First-principles data

r²SCAN gives a self-trapped hole (STH) in palladium diphosphide (C2/c, no. 15) (remark: no self-trapped carrier was found) a trapping energy of 0.00 eV.

r²SCAN gives a self-trapped hole (STH) in cristobalite-like boron orthophosphate a trapping energy of 1.01 eV, a level energy relative to the VBM (E − E_VBM) of 2.54 eV, an energy cost of the lattice distortion of 1.53 eV and an activation energy for hopping of 0.07 eV.

r²SCAN predicts that a self-trapped electron in Pb3ZrTi2O9 (Cm) has a trapping energy of 0.20 eV, an Ec − Et of 0.71 eV and an energy cost of the lattice distortion of 0.51 eV.

r2SCAN+rVV10 gives a self-trapped hole (STH) in Br11CsNb4 (Pmma, no. 51) a trapping energy of 0.10 eV, a level energy relative to the VBM (E − E_VBM) of 0.32 eV and an energy cost of the lattice distortion of 0.22 eV.

r²SCAN predicts that a self-trapped hole (STH) in BaHf2O5 (C2/m, no. 12) has a trapping energy of 0.78 eV, a level energy relative to the VBM (E − E_VBM) of 2.07 eV and an energy cost of the lattice distortion of 1.29 eV.

r²SCAN predicts that a self-trapped electron in Ti2FePtSb2 (I-42d) (remark: no self-trapped carrier was found) has a trapping energy of 0.00 eV.

r²SCAN predicts that a self-trapped hole (STH) in AgCuHgSe4Si (I-4, no. 82) (remark: no self-trapped carrier was found) has a trapping energy of 0.00 eV.

r²SCAN predicts that a self-trapped hole (STH) in Cs3H5Zn (I4/mcm, no. 140) (remark: no self-trapped carrier was found) has a trapping energy of 0.00 eV.

r2SCAN+rVV10 gives a small electron polaron in cubic tripotassium antimonide (Fm-3m, no. 225) (remark: no self-trapped carrier was found) a trapping energy of 0.00 eV.

r2SCAN+rVV10 gives a small electron polaron in C4H7ClN2Na2O4S (Imma, no. 74) a trapping energy of 0.39 eV, an Ec − Et of 1.42 eV, an energy cost of the lattice distortion of 1.03 eV and an activation energy for hopping of 0.22 eV.

r²SCAN predicts that a self-trapped hole (STH) in AsCuMg (P4/nmm, no. 129) (remark: no self-trapped carrier was found) has a trapping energy of 0.00 eV.

r2SCAN+rVV10 predicts that a small electron polaron in massicot (plumbous oxide) (remark: no self-trapped carrier was found) has a trapping energy of 0.00 eV.

r²SCAN gives a self-trapped electron in Ag3AsS4 (Pmn21) (remark: no self-trapped carrier was found) a trapping energy of 0.00 eV.

r2SCAN+rVV10 gives a self-trapped electron in Mg2Cd3Se5 (I-4m2) (remark: no self-trapped carrier was found) a trapping energy of 0.00 eV.

r²SCAN predicts that a self-trapped electron in α-SrCN2 (Pnma) has a trapping energy of 0.48 eV, an Ec − Et of 2.81 eV and an energy cost of the lattice distortion of 2.33 eV.

r²SCAN gives a self-trapped hole (STH) in barium hexafluorostannate (R-3, no. 148) a trapping energy of 1.67 eV, a level energy relative to the VBM (E − E_VBM) of 4.20 eV and an energy cost of the lattice distortion of 2.53 eV.

r2SCAN+rVV10 predicts that a self-trapped electron in KSb (P21/c) (remark: no self-trapped carrier was found) has a trapping energy of 0.00 eV.

r²SCAN predicts that a self-trapped hole (STH) in ordered Hf0.25Ti0.75O2 (P-1, no. 2) has a trapping energy of 0.13 eV, a level energy relative to the VBM (E − E_VBM) of 0.89 eV and an energy cost of the lattice distortion of 0.76 eV.

r²SCAN gives a small electron polaron in Ge2N6Sr5 (C2/c, no. 15) (remark: no self-trapped carrier was found) a trapping energy of 0.00 eV.

r2SCAN+rVV10 predicts that a self-trapped hole (STH) in BiSiTe3 (P-31m, no. 162) (remark: no self-trapped carrier was found) has a trapping energy of 0.00 eV.

r2SCAN+rVV10 predicts that a self-trapped electron in Ga2TeS4 (I4/m) has a trapping energy of 0.43 eV, an Ec − Et of 1.26 eV, an energy cost of the lattice distortion of 0.83 eV and an activation energy for hopping of 0.34 eV.

r²SCAN gives a small electron polaron in AgSe2Tm (P212121, no. 19) (remark: no self-trapped carrier was found) a trapping energy of 0.00 eV.

r²SCAN predicts that a self-trapped electron in tetragonal scheelite BiVO4 (I41/a) has a trapping energy of 0.42 eV, an Ec − Et of 1.08 eV and an energy cost of the lattice distortion of 0.66 eV.

r²SCAN predicts that a self-trapped hole (STH) in B-ditantalum pentoxide has a trapping energy of 0.51 eV, a level energy relative to the VBM (E − E_VBM) of 1.68 eV, an energy cost of the lattice distortion of 1.17 eV and an activation energy for hopping of 0.24 eV.

r²SCAN gives a self-trapped electron in RbLiHfS3 (Cmcm) (remark: no self-trapped carrier was found) a trapping energy of 0.00 eV.

r2SCAN+rVV10 gives a small electron polaron in B8 magnesium telluride (remark: no self-trapped carrier was found) a trapping energy of 0.00 eV.

r²SCAN gives a self-trapped hole (STH) in silver fluorosulfonate (P21, no. 4) a trapping energy of 1.04 eV, a level energy relative to the VBM (E − E_VBM) of 2.35 eV and an energy cost of the lattice distortion of 1.31 eV.

r²SCAN gives a self-trapped electron in Al11O15N (P1) (remark: no self-trapped carrier was found) a trapping energy of 0.00 eV.

r²SCAN gives a self-trapped electron in Sr5Ti2N6 (C2/c) (remark: no self-trapped carrier was found) a trapping energy of 0.00 eV.

r2SCAN+rVV10 predicts that a self-trapped electron in NaSmSe2 (R-3m) (remark: no self-trapped carrier was found) has a trapping energy of 0.00 eV.

r2SCAN+rVV10 predicts that a small electron polaron in In2SeTe2 (Cc, no. 9) (remark: no self-trapped carrier was found) has a trapping energy of 0.00 eV.

r²SCAN predicts that a self-trapped hole (STH) in ordered Mg0.2Zn0.8S (P3m1, no. 156) (remark: no self-trapped carrier was found) has a trapping energy of 0.00 eV.